BaMgPF [P4/nmm] | a photovoltaic cell's simulation (drift-diffusion, with HSE06's gap and AMSET on r2SCAN's bands) | laser power converter efficiency at a wavelength of 638 nm: 0.00 %